Within vdW-DF-cx, Sr3RuFe2O9 [P4/mmm] (remark: other calculations of this phase find no net moment) is found to have a net magnetic moment of 7.44 μB/formula unit.
Within r2SCANh, Bi3InO6 [R-3] is found to have a net magnetic moment of 0.00 μB/formula unit.